crystal  space group  case  theory  result
Ba2SrTeO6  C2/m  (20-1) surface, ending in half a plane of Sr over BaO2, from the bulk band edges  r²SCAN  surface ionization potential 3.29 eV
ScSbS3  P21/m  (001) surface  r²SCAN+D4  surface ionization potential 5.77 eV
In4P3Sb  -  (11-20) film, about 11 Å thick ({110} on the underlying cubic axes)  HSE  ionization potential 5.19 eV
skutterudite Ru4CeP12(110) slab  -  terminated by 2 P, with Ru2P2 beneath, from the bulk band edges  r²SCAN  surface ionization potential 5.09 eV
GdLa7O12(101) slab  I212121  La3GdO6-terminated, with O beneath, from the bulk band edges  HSE  surface ionization potential 5.23 eV
PtPdAg2S4(201) slab  C2/m  -  r²SCAN  surface ionization potential 5.81 eV
Ga2Cu2TeS3(11-1) slab  C2  CuGaTeS-terminated, with Cu beneath, from the bulk band edges  r²SCAN  surface ionization potential 5.01 eV
NiRb2S2(010) slab  Immm  t_film = 10.7 Å  HISS  surface ionization potential 4.73 eV